First-principles data

When a-Ge0.43Te0.2Se0.2S0.17 is calculated with DFT (r2SCAN) (remark: a learned potential made the glass), the dielectric constant κ (static) is 17.723. When a-Al0.69Si0.23La0.08O1.615 is calculated with DFT (r2SCAN) (remark: a learned potential made the glass), the dielectric constant κ (static) is 8.565. We ran DFT (r2SCAN) on a-In0.19Ge0.29As0.1Te0.42 (remark: a learned potential made the glass) and found that its dielectric constant κ (static) is 31.510. We ran DFT (r2SCAN) on amorphous ZnSnO3 (remark: a learned potential made the glass) and found that its static permittivity relative to vacuum, ε_r(ω → 0) is 15.21 and its electronic dielectric constant ε_∞ is 4.31. We ran DFT (r2SCAN) on amorphous silicon aluminum zirconium oxynitride (Al/(Si+Al+Zr) = 0.16, Zr/(Si+Al+Zr) = 0.14, N/(N+O) = 0.38) (remark: a learned potential made the glass) and found that its dielectric constant κ (static) is 8.118. When a-Si0.54Hf0.25Nb0.13Ga0.08O2.025 is calculated with DFT (r2SCAN) (remark: a learned potential made the glass), the dielectric constant κ (static) is 8.378. We ran DFT (r2SCAN) on amorphous Hf81Lu19 oxide (remark: a learned potential made the glass) and found that its dielectric constant κ (static) is 18.2. We ran DFT (r2SCAN) on a-Hf0.76Ti0.14Zr0.1O2 (remark: a learned potential made the glass) and found that its dielectric constant κ (static) is 21.068.